Computed values

We ran DFT (r2SCAN) on Zr₃PtN (Cmcm, no. 63) and found that its ρλ product along the least favorable axis is 21.6 ×10⁻¹⁶ Ω m².
When AlP/Al0.6875Ga0.3125As0.5625P0.4375 on GaP(001) is calculated with HSE06 + SOC, the electron barrier from AlP into Al₀.₆₈₇₅Ga₀.₃₁₂₅As₀.₅₆₂₅P₀.₄₃₇₅ is 0.239 eV, the hole barrier from AlP into Al₀.₆₈₇₅Ga₀.₃₁₂₅As₀.₅₆₂₅P₀.₄₃₇₅ is -0.644 eV, the calculated band gap of AlP is 2.204 eV and the calculated band gap of Al₀.₆₈₇₅Ga₀.₃₁₂₅As₀.₅₆₂₅P₀.₄₃₇₅ is 1.800 eV.
We ran hybrid DFT (HSE06) on Tl₃Cu₃Ta₂S₈ (C2, no. 5) and found that its optical permittivity ε_opt is 5.97, its refraction index is 2.44, its Δn is 0.121, its below-gap reflectance is 0.176 and its optical polarizability is 56.8 Å³ per formula unit.
When barium tellurite (BaTeO₃) (P2₁/m, no. 11) is calculated with DFT (r2SCAN), the electron effective mass in a direction tilted 2 degrees from the a axis is 1.4 m_0, the conduction-band effective mass along b is 1.8 m_0 and the electron effective mass at 2° from the normal to the ab plane is 11 m_0.
We ran DFT (r2SCAN) on a lead-for-silver substitution (PbAg) (site 1 of 7) in Au₃Ag₇In₂ (P3m1, no. 156) (1 out of 28) (remark: doubtful: the cells may differ in a second way, such as a distortion that only some of them made, so their differences needn't come from the stated change) and found that its density of electronic states g(E) within roughly 0.4 eV on either side of the Fermi level is 0.313 states/eV per atom.
When Pd7InBi2 (I4/mmm) is calculated with DFT (r2SCAN), the elastic stiffness C11 is 151 GPa, the elastic stiffness C12 is 115 GPa, the elastic stiffness C13 is 109 GPa, the elastic stiffness C33 is 171 GPa, the elastic stiffness C44 is 51.6 GPa and the elastic stiffness C66 is 62.6 GPa.
When HfPdPb (F-43m, no. 216) is calculated with TASK, the calculated VBM–CBM gap is 0.43 eV.
When Ca₃ZnTe₄ (P-43m, no. 215) is calculated with r²SCAN, of the electrons alone, at long wavelengths, the Δn is 0.000 and the refraction index is 2.172.
When SrY₂Ag₃ (P4/mmm, no. 123) is calculated with DFT (r2SCAN), the Vzz at the Sr nucleus is -4.14 ×10²¹ V/m², the (Vxx − Vyy)/Vzz at the Sr site is 0.00, the magnitude of e²qQ/h at the Sr site is 30.6 MHz, the highest zero-field quadrupole resonance frequency of the Sr nuclei is 5.09 MHz, the Vzz at the Y nucleus is 1.48 ×10²¹ V/m² and the (Vxx − Vyy)/Vzz at the Y site is 0.00.
We ran DFT (r2SCAN) on Hf₄MnRu₃ (Pmmm, no. 47) and found that its mean Bader basin volume V_Bader of Hf is 13.2 Å³, its mean Bader basin volume V_Bader of Mn is 16.5 Å³ and its mean Bader basin volume V_Bader of Ru is 21.0 Å³.
We ran DFT (r2SCAN) on Ba₂NiAl (R3m, no. 160) and found that its density of electronic states g(E) within roughly 0.2 eV on either side of the Fermi level is 1.105 states/eV per atom and its mean magnitude of the group velocity on the Fermi surface is 2.746 10⁵ m/s.
We ran DD-RSH-CAM on interstitial Sn in In4Sn3O12 (P1) (remark: further charges may be stable) and found that its trap level Et − Ev (+1/0) is 3.76 eV and its donor ionization energy (+1/0) is 0.00 eV.
When Sn₂P₃O₁₀ (Cm, no. 8) is calculated with vdW-DF-C09 (remark: doubtful: it includes the strain energy of another functional's geometry), the enthalpy of formation is -1.89 eV per atom.
We ran DFT (r2SCAN) on NiPdGa₂ (P2₁, no. 4) and found that its magnitude of e²qQ/h at the Pd site is 16.1 MHz and its highest zero-field quadrupole resonance frequency of the Pd nuclei is 4.38 MHz.
When La3CuAg2 (Cmmm) is calculated with DFT (r2SCAN), the ρλ product along the least favorable axis is 16.8 ×10⁻¹⁶ Ω m².
When Pb₅CdSe₃Te₃ (P3m1, no. 156) (-3% equibiaxial strain in (11-20)) is calculated with DFT (r2SCAN), the atomic volume is 30.0 Å³/atom.
When BaAl₄ (I4/mmm, no. 139) is calculated with DFT (r2SCAN), the enthalpy of formation is -0.28 eV per atom. In experiments on BaAl4 (I4/mmm), the formation enthalpy is -28 kcal/mol, or -0.243 eV/atom (298 K).
We ran r²SCAN+rVV10 on Rb₄Pa₃PuS₁₂ (Im-3m, no. 229) and found that its largest sphere-integrated spin magnetic moment is 3.47 μ_B.
When AlTi₂VO₆ (P1, no. 1) is calculated with r²SCAN+U, the enthalpy of formation is -3.05 eV per atom.
When amorphous Zr0.6Al0.4O1.8 on monolayer WS2 is calculated with r²SCAN with hybrid band edges (remark: a learned potential made the glass; this method failed its lab check), the conduction band offset (Zr₀.₆Al₀.₄O₁.₈ relative to WS₂) is 1.717 eV and the valence band offset (barrier for holes) is 2.273 eV.
We ran r²SCAN+rVV10 with HSE06 band edges on P63/mmc MoTe2(0001) on P-3m1 SnS2(0001) and found that its hole barrier from MoTe₂ into SnS₂ is 1.49 eV and its electron barrier from SnS₂ into MoTe₂ is 0.420 eV.
When Hf(SO4)2 (Pnma) is calculated with Boltzmann equation in the hybrid HSE06, the HSE06 BTE fraction of phonon thermal conductivity arising from intermode tunneling at room temperature is 41.17 %, the ratio of κL along the most conductive direction to that along the least conductive at room temperature (Boltzmann transport, HSE06) is 1.39, the lattice thermal conductivity along the least conductive direction at room temperature (BTE, HSE06) is 1.13 W/(m K), the average phonon linewidth-to-frequency ratio at room temperature from the Boltzmann transport equation with HSE06 is 7.36 % and the average lattice thermal conductivity at room temperature (HSE06) is 1.3 W/(m K).
When Cs₂SrBr₄ (Cmce, no. 64) is calculated with r²SCAN+rVV10, the dNN(Sr–Br) is 2.97 Å and the dNN(Cs–Br) is 3.52 Å.
When Cr₃TeI₇ (P3m1, no. 156) is calculated with r²SCAN+U+rVV10, the density-of-states mass of conduction electrons is 1.3 m_0, the conduction band effective density of states Nc at room temperature is 3.7e+19 cm^-3, the energy offset of the next same-spin conduction band is 0.03 eV, the separation between the spin-up and spin-down conduction band minima is 1.72 eV, the mh is 1.2 m_0 and the hole density-of-states effective mass is 1.5 m_0.
When La3SbN2 (Pmmn) is calculated with DFT (r2SCAN), the hydrostatic pressure coefficient of the energy gap is -32.6 meV/GPa, the calculated band gap volume deformation potential is 2.20 eV, the calculated logarithmic volume derivative of the minimum direct bandgap is 2.20 eV and the K is 67.3 GPa.
We ran DFT (r2SCAN) on a neutral fluorine vacancy defect (VF) (site 2 of 3) in a sheet of AuCoF₆ (calculated in a cell of 32 atoms) and found that its calculated max. energy gap near EF is 0.790 eV and its calculated highest occupied to lowest unoccupied eigenvalue gap is 0.344 eV.
When ZrVRu2 (P4/mmm) is calculated with PBEsol+SOC, the total magnetic moment per atom is 0.17 Bohr magnetons per atom.
We ran r²SCAN, corrected for spin-orbit coupling on CuHg(SeO₃)₂ (P2₁/c, no. 14) and found that its enthalpy of formation is -0.74 eV per atom.
When MgIr₈ (I4/mmm, no. 139) is calculated with DFT (r2SCAN), the imaginary part of the interband dielectric function at 3 eV is 21 and the imaginary part of the interband dielectric function at 5 eV is 6.7.
When Mg2Pt3Sn2 (R3m) is calculated with DFT (r2SCAN), the unscreened Drude plasma energy is 5.30 eV, the smallest principal Drude plasma energy ħω_p is 4.74 eV, the lowest plasmon excitation energy is 15.42 eV, the plasmonic quality factor −ε1/ε2 at 633 nm is 0.55, the solar energy absorption of an opaque layer is 37 % and the VLT (10 nm film) is 38 %.
We ran hybrid DFT (HSE06) on huntite-type CeFe₃(BO₃)₄ and found that its calculated VBM–CBM gap is 2.31 eV.
When Y2PtSi (P21/m) is calculated with DFT (r2SCAN), the unscreened Drude plasma energy is 2.31 eV, the smallest principal Drude plasma energy ħω_p is 1.11 eV, the lowest plasmon excitation energy is 14.14 eV, the plasmonic quality factor −ε1/ε2 at 633 nm is 0.07, the solar energy absorption of an opaque layer is 47 % and the VLT (10 nm film) is 31 %.